Within PBE, LaSc6S8 [R-3] is found to have a maximum atomic magnetic moment μ_max of 0.07 μB, a saturation magnetic polarisation Js of 0.03 T, a magnitude of the spin polarisation of the Fermi-level density of states of 39 % and an energy gain of the FM state over the most stable alternative spin configuration of 1 meV per magnetic atom.

Within r2SCAN+U, K2NaMnF6 [I4/mmm, no. 139] (remark: the magnetic order is undecided) is found to have a maximum atomic magnetic moment μ_max of 3.29 μB, a saturation magnetic polarisation Js of 0.33 T and an energy gain of the FM state over the most stable alternative spin configuration of 0.0 meV per magnetic atom.

TlCr(SO4)2 [P-3, no. 147] was studied in r²SCAN (remark: the magnetic order is undecided), where its maximum atomic magnetic moment μ_max equals 2.43 μB, its saturation magnetic polarisation Js equals 0.21 T and its energy gain of the FM state over the most stable alternative spin configuration equals 0.0 meV per magnetic atom.

LuMgCo4 [F-43m, no. 216] was studied in r²SCAN, where its maximum atomic magnetic moment μ_max equals 1.74 μB, its saturation magnetic polarisation Js equals 0.79 T, its magnitude of the spin polarisation of the Fermi-level density of states equals 64 % and its energy gain of the FM state over the most stable alternative spin configuration equals 76 meV per magnetic atom.

NaNiF4 [C2] was studied in r2SCAN+U, where its maximum atomic magnetic moment μ_max equals 1.74 μB and its energy gain of the FM state over the most stable alternative spin configuration equals -2 meV per magnetic atom.

U2Si [I4/mcm, no. 140] was studied in r²SCAN, where its maximum atomic magnetic moment μ_max equals 1.37 μB, its saturation magnetic polarisation Js equals 0.00 T, its magnitude of the spin polarisation of the Fermi-level density of states equals 0.0 % and its energy gain of the FM state over the most stable alternative spin configuration equals -18 meV per magnetic atom.

Within r²SCAN, MnFe2NiB2 [Fmm2, no. 42] is found to have a maximum atomic magnetic moment μ_max of 2.85 μB, a saturation magnetic polarisation Js of 1.66 T, a magnitude of the spin polarisation of the Fermi-level density of states of 37 % and an energy gain of the FM state over the most stable alternative spin configuration of 85.4 meV per magnetic atom.

MnNbO4 [I41md] was studied in PBE, where its maximum atomic magnetic moment μ_max equals 3.16 μB, its saturation magnetic polarisation Js equals 0.00 T and its energy gain of the FM state over the most stable alternative spin configuration equals -11 meV per magnetic atom.

ZrTiF6 [Fm-3m] was studied in HSE06, where its maximum atomic magnetic moment μ_max equals 1.40 μB, its saturation magnetic polarisation Js equals 0.00 T and its energy gain of the FM state over the most stable alternative spin configuration equals -2 meV per magnetic atom.

Zr2ReNi [Fm-3m, no. 225] was studied in r²SCAN, where its maximum atomic magnetic moment μ_max equals 0.57 μB, its saturation magnetic polarisation Js equals 0.00 T, its magnitude of the spin polarisation of the Fermi-level density of states equals 0.0 % and its energy gain of the FM state over the most stable alternative spin configuration equals -29.2 meV per magnetic atom.

Within r²SCAN, FeIBr2 [C2/c] is found to have a maximum atomic magnetic moment μ_max of 3.75 μB, a saturation magnetic polarisation Js of 0.00 T and an energy gain of the FM state over the most stable alternative spin configuration of -157 meV per magnetic atom.

In experiments on UAs (NaCl type, Fm-3m), the ordered moment is 2.2 μB (for U, low-temperature f1A magnetic phase, neutron diffraction). Within r²SCAN, uranium arsenide [R-3m, no. 166] (remark: the magnetic order is undecided) is found to have a maximum atomic magnetic moment μ_max of 2.45 μB, a saturation magnetic polarisation Js of 0.64 T, a magnitude of the spin polarisation of the Fermi-level density of states of 60 % and an energy gain of the FM state over the most stable alternative spin configuration of 0.0 meV per magnetic atom.

Within r2SCAN+U, Cs2V4O9 [I-42d, no. 122] is found to have a maximum atomic magnetic moment μ_max of 0.68 μB, a saturation magnetic polarisation Js of 0.00 T and an energy gain of the FM state over the most stable alternative spin configuration of -3.2 meV per magnetic atom.

Within r²SCAN, LaMnPb [P4/nmm] is found to have a maximum atomic magnetic moment μ_max of 4.26 μB, a saturation magnetic polarisation Js of 0.00 T, a magnitude of the spin polarisation of the Fermi-level density of states of 0.0 % and an energy gain of the FM state over the most stable alternative spin configuration of -110 meV per magnetic atom.

Within r²SCAN, MnFe3N [P4/mmm, no. 123] is found to have a maximum atomic magnetic moment μ_max of 3.25 μB, a saturation magnetic polarisation Js of 0.98 T, a magnitude of the spin polarisation of the Fermi-level density of states of 39 % and an energy gain of the FM state over the most stable alternative spin configuration of -13 meV per magnetic atom.

Within r²SCAN, Cu2Ni3O5 [C2/c, no. 15] is found to have a maximum atomic magnetic moment μ_max of 1.57 μB and a saturation magnetic polarisation Js of 0.00 T.

Within PBE, ScS2 [Pa-3, no. 205] is found to have a maximum atomic magnetic moment μ_max of 0.28 μB, a saturation magnetic polarisation Js of 0.00 T and an energy gain of the FM state over the most stable alternative spin configuration of -8 meV per magnetic atom.

Experiment gives CdCr2Se4 (Fd-3m) a saturation magnetisation of 0.45 T (extrapolated to 0 K). spinel CdCr2Se4 [Fd-3m] was studied in r²SCAN, where its maximum atomic magnetic moment μ_max equals 2.96 μB and its saturation magnetic polarisation Js equals 0.44 T.

Within r2SCAN+rVV10, Pa2VO6 [C2/m] is found to have a maximum atomic magnetic moment μ_max of 2.11 μB, a saturation magnetic polarisation Js of 0.00 T, a magnitude of the spin polarisation of the Fermi-level density of states of 0.0 % and an energy gain of the FM state over the most stable alternative spin configuration of -6 meV per magnetic atom.

Measurements on MnAs (NiAs type, P63/mmc) find an ordered moment of 2.7 μB (powder, for Mn, 293 K, magnetic form factor extrapolated to zero scattering vector, neutron diffraction). Measurements on MnAs (hexagonal, P63/mmc) find a saturation magnetisation of 0.842 T. Within r²SCAN, manganese arsenide [P63/mmc, no. 194] is found to have a maximum atomic magnetic moment μ_max of 3.96 μB, a saturation magnetic polarisation Js of 1.29 T, a magnitude of the spin polarisation of the Fermi-level density of states of 49 % and an energy gain of the FM state over the most stable alternative spin configuration of 43 meV per magnetic atom.

Within r²SCAN, La5Ni2Sn [I4/mcm] (remark: the magnetic order is undecided) is found to have a maximum atomic magnetic moment μ_max of 0.07 μB, a saturation magnetic polarisation Js of 0.02 T, a magnitude of the spin polarisation of the Fermi-level density of states of 0.0 % and an energy gain of the FM state over the most stable alternative spin configuration of 3.2 meV per magnetic atom.

vanadium dioxide [C2/m, no. 12] was studied in PBE, where its maximum atomic magnetic moment μ_max equals 0.96 μB, its saturation magnetic polarisation Js equals 0.00 T and its energy gain of the FM state over the most stable alternative spin configuration equals -13 meV per magnetic atom.

RbMnWBr6 [Pmma] was studied in r2SCAN+U+rVV10, where its maximum atomic magnetic moment μ_max equals 4.55 μB and its saturation magnetic polarisation Js equals 0.30 T.

MgNiCo3O8 [R-3m, no. 166] was studied in r²SCAN (remark: the magnetic order is undecided), where its maximum atomic magnetic moment μ_max equals 0.72 μB, its saturation magnetic polarisation Js equals 0.09 T, its magnitude of the spin polarisation of the Fermi-level density of states equals 100 % and its energy gain of the FM state over the most stable alternative spin configuration equals -21.6 meV per magnetic atom.

Within r²SCAN, URuSb2 [P4/nmm] is found to have a maximum atomic magnetic moment μ_max of 2.30 μB, a saturation magnetic polarisation Js of 0.00 T, a magnitude of the spin polarisation of the Fermi-level density of states of 0.0 % and an energy gain of the FM state over the most stable alternative spin configuration of -51 meV per magnetic atom.

K4MnAsCl3 [P4/nmm] was studied in PBE, where its maximum atomic magnetic moment μ_max equals 3.75 μB, its saturation magnetic polarisation Js equals 0.00 T and its energy gain of the FM state over the most stable alternative spin configuration equals -437 meV per magnetic atom.

Mn2Co4SbAs [P4/mmm] was studied in r²SCAN, where its maximum atomic magnetic moment μ_max equals 3.60 μB, its saturation magnetic polarisation Js equals 1.39 T, its magnitude of the spin polarisation of the Fermi-level density of states equals 100 % and its energy gain of the FM state over the most stable alternative spin configuration equals 193 meV per magnetic atom.

As measured, Fe3Al (Fm-3m) has an ordered moment of 2.14 μB (D03, for Fe, the other Fe site, not Fe1) and a saturation magnetisation of 1.4 T. Within r²SCAN, D03 triiron aluminide is found to have a maximum atomic magnetic moment μ_max of 2.64 μB, a saturation magnetic polarisation Js of 1.79 T, a magnitude of the spin polarisation of the Fermi-level density of states of 70 % and an energy gain of the FM state over the most stable alternative spin configuration of 121 meV per magnetic atom.

RbKMnF6 [F-43m, no. 216] was studied in r2SCAN+U, where its maximum atomic magnetic moment μ_max equals 2.50 μB, its saturation magnetic polarisation Js equals 0.21 T and its energy gain of the FM state over the most stable alternative spin configuration equals 0.0 meV per magnetic atom.

As measured, Sr2CuO3 (Immm) has an ordered moment of 0.06 μB (for Cu). Within PBE, distrontium cuprate [Immm, no. 71] is found to have a maximum atomic magnetic moment μ_max of 0.22 μB and a saturation magnetic polarisation Js of 0.00 T.

Within r2SCAN+U, CoMoF6 [R-3, no. 148] is found to have a maximum atomic magnetic moment μ_max of 2.65 μB, a saturation magnetic polarisation Js of 0.11 T and an energy gain of the FM state over the most stable alternative spin configuration of -22 meV per magnetic atom.

Within PBE, chromium sulfide chloride [I41md, no. 109] is found to have a maximum atomic magnetic moment μ_max of 2.72 μB, a saturation magnetic polarisation Js of 0.57 T and an energy gain of the FM state over the most stable alternative spin configuration of 28 meV per magnetic atom.